MgHfPt2Sb2 (I-42d, No. 122), conduction-band electrons by r2SCAN + SOC (remark: The undoped crystal's own electrons and holes change the coefficient by 10 μV/K or more up to 10¹⁸ per cm³ at 300 K, up to 10¹⁹ at 600 K and up to 10²⁰ at 900 K, and the second set's often at heavier doping and lower temperature too. Those values, of which some even have their sign reversed, hang on the gap, and on giving electrons and holes the same relaxation time. HSE06 gives these bands a gap of 0.07 eV) => highest power factor over relaxation time (with a coefficient of at least 100 microvolt per K, 300 K) 1.0 ×10¹⁰ W/(m K² s), highest power factor over relaxation time (with a coefficient of at least 100 microvolt per K, 600 K) 4.2 ×10¹⁰ W/(m K² s)
Sc3Mg (P6_3/mmc, No. 194) by r2SCAN meta-GGA => wavelength (dip in reflectance) 630 nm, reflectance (dip in reflectance) 48 %
Y2Rh5InSi2 (P4/mbm, No. 127) by r2SCAN meta-GGA => unscreened plasma energy of free electrons 3.43 eV, least unscreened plasma energy over polarisations 1.88 eV, lowest plasmon 17.58 eV, plasmonic quality −ε1/ε2 at 633 nm 0.02, sunlight absorbed by an opaque piece 45 %, daylight through a 10 nm film 29 %
VNi15Sn4 (P4/mmm, No. 123) by r2SCAN meta-GGA => electrons per atom (filled shells, V 3d) 3.9, band centre from the Fermi level (filled shells, V 3d) -2.98 eV, electrons per atom (filled shells, Ni 3d) 8.9, band centre from the Fermi level (filled shells, Ni 3d) -2.02 eV, electrons per atom (filled shells, Sn 5s) 1.5, band centre from the Fermi level (filled shells, Sn 5s) -8.73 eV
CmTeF (P4/nmm, No. 129) by r2SCAN meta-GGA => electron mass (in the ab plane) 0.41 m_e, electron mass (along c) 1.5 m_e
ordered Sc4As0.5P0.5Bi3 (Immm, No. 71), -1% biaxial strain in the (100) plane by GGA-PBEsol => density of states within about 0.4 eV of the Fermi level 0.277 states/eV per atom, energy relative to the unstrained cell 2.067 meV/atom, mean in-plane stress, positive in tension -1.356 GPa
CeAuSbBi (Pmm2, No. 25) by MACE-MPA-0 (machine-learned potential) => elastic Debye temperature 188.4 K
PaPuVO6 (P-31c, No. 163) by r2SCAN shifted to the HSE06 gap => refractive index at 589 nm (across c) 3.23, refractive index at 589 nm (along c) 2.34